compound	symmetry	theory	result
In3PAs2	I-4m2, tetragonal	PET-OMAD-S (machine-learned potential)	unit-cell volume (12 atoms) 327.2 Å³; volume per atom 27.27 Å³
MgAuP	P63/mmc	PET-OMat-S (machine-learned potential)	volume of the conventional unit cell (Z = 2) 112.0 Å³
Ni2CeLaP2	P-3m1, trigonal	DFT (r2SCAN)	unit-cell volume 111.1 Å³; number of atoms in the cell 6
VYLiO4	P4/nmm, tetragonal	r2SCAN+U	unit cell volume (14 atoms) 154.3 Å³
Sr4OSe3	Pmmm	MACE-MPA-0 (machine-learned potential)	volume of the conventional unit cell 224.2 Å³; number of formula units Z 1
CsOH	Cmc21	DFT (r2SCAN)	unit cell volume 222.5 Å³; number of formula units Z 4
PtRb2I6	P4/mnc, tetragonal	DFT (PBE)	cell volume V (Z = 2) 767.3 Å³
V3ScO9	C2/m, monoclinic	r2SCAN+U	cell volume V (Z = 4) 615.7 Å³
GaTi4C2	Cmcm, orthorhombic	DFT (r2SCAN)	cell volume V (Z = 4) 363.7 Å³
Ir3Ru3W2	Amm2, orthorhombic	optB86b-vdW	unit cell volume (16 atoms) 228.4 Å³; volume per atom 14.27 Å³
MgSc3Si	I4/mmm, tetragonal	DFT (r2SCAN)	volume of the conventional unit cell (20 atoms) 430.4 Å³; volume per atom 21.52 Å³
Hg5Pd3Te	Ima2, orthorhombic	r2SCAN+rVV10	cell volume 772.2 Å³; number of formula units Z 4
L12 Cu3Ag	Pm-3m	hybrid DFT (HSE06)	unit cell volume (Z = 1) 53.86 Å³
In5SbAs4	I4/mmm	DFT (r2SCAN)	conventional cell volume (20 atoms) 481.4 Å³; volume per atom 24.07 Å³
BaNa2SiSe4	I-42m, tetragonal	MACE-MPA-0 (machine-learned potential)	unit cell volume 460.1 Å³; number of formula units Z 2
Sc2WO6	P2/c	DFT (r2SCAN)	cell volume V 391.7 Å³; number of formula units Z 4; volume per atom 10.88 Å³